DFT results

La3AgO6 (P2/m); r2SCANh; computed band gap E_g 2.2 eV
Sr₃Zr₄N₇ (No. 11); r2SCAN; modulus of elasticity in shear 114 GPa; Young's modulus E 273 GPa
MgCoPt₂ (No. 123), double counting: fixed, bands: r2scan, kelvin: 600; r2SCAN+DMFT at 600 K with a fixed double counting, paramagnetic; energy gap from paramagnetic DMFT 0.0 eV; DMFT long-time local moment along one axis in the paramagnetic state, maximum over sites 1.22 μ_B; maximum DMFT instantaneous local moment √⟨m_z²⟩ 1.73 μ_B
Ta2FeCu (P4/mmm); AM05; DOS near E_F (about ±0.2 eV) 0.676 states/eV per atom; average Fermi velocity 2.963 10⁵ m/s; spin polarization P close to the Fermi level 41.09 %; max. atomic spin moment m_s 1.074 μ_B